Simulation summary

formula & symmetry & case & method & remark & result \\
\hline
HfVSe4 & P-3m1 & - & rVV10 & - & E_f -0.91 eV atom⁻¹ \\
magnesium metavanadate & C2/c & at a temperature of 600 K & r2SCAN meta-GGA & - & lattice thermal conductivity 2.0 W m⁻¹ K⁻¹; isotopically pure lattice thermal conductivity 2.0 W m⁻¹ K⁻¹; lattice contribution to the thermal conductivity with 100 nm grains 1.9 W m⁻¹ K⁻¹; lattice heat diffusivity 0.72 mm²/s; constant-volume volumetric heat capacity ρc_v 2.75 MJ/(m³ K); Cv-weighted anharmonic phonon linewidth as % of frequency 6.7 \\
ScTiAu4Al2 & P4/mmm & - & r2SCAN meta-GGA & - & EFG Vzz (Sc) -0.09 ×10²¹ V/m²; ηQ(Sc) 0.00; Sc NQCC (absolute value) 0.472 MHz; highest nuclear quadrupole resonance frequency of scandium 0.101 MHz; EFG Vzz (Ti) 0.25 ×10²¹ V/m²; ηQ(Ti) 0.00 \\
MgZnPbSnSe4 & P2/m & - & SevenNet-l3i5 (machine-learned potential) & without LO-TO splitting & ω_max(Γ) 193 cm-1 \\
ordered Mg7Ga0.5Al0.5 & P-6m2 & - & r2SCAN meta-GGA & - & L* 96; a* coordinate in CIELAB color space 0.00; yellowness (b*) 0.00; C*ab 0.00 \\
anatase titania & - & substitutional Mg on the Ti site complexed with substitutional Mg on the Ti site & r2SCAN meta-GGA & the host may rearrange around Mg_Ti–Mg_Ti(-1) & binding energy (positive = bound) for (Mg_Ti-Mg_Ti)[-] from Mg_Ti[-] + Mg_Ti[0] 1.17 eV \\
Sr2Au6Ga3 & R-3c & - & r2SCAN meta-GGA & - & Im ε_inter at ħω = 0.5 eV 70; Im ε_inter at ħω = 0.75 eV 76; Im ε_inter at ħω = 1 eV 57; Im ε_inter at ħω = 1.25 eV 37; Im ε_inter at ħω = 1.5 eV 24; Im ε_inter at ħω = 2 eV 19 \\
Ca2CuAlO5 & Ima2 & - & r2SCAN meta-GGA & - & magnetic moment 0.00 μB/atom \\
Na4GaBr5 & C2/m & - & r²SCAN+rVV10 & - & energy separation ΔE to the next valence band 1.34 eV \\
AgNi in contact with a-HfO2 & - & - & r²SCAN with HSE06 band edges & a learned potential made the glass; doubtful & EF − Ev at the interface 3.789 eV \\
BaCuAs2O7 & P21/c & - & r2SCAN meta-GGA & - & compression modulus 56 GPa \\
Ba2GaSnAs & P21/m & - & r²SCAN+rVV10 & - & √⟨u²⟩ per Cartesian component for Ba at 0 K 0.043 Å; √⟨u²⟩ per Cartesian component for Ga at 0 K 0.048 Å; √⟨u²⟩ per Cartesian component for Sn at 0 K 0.044 Å; √⟨u²⟩ per Cartesian component for As at 0 K 0.046 Å \\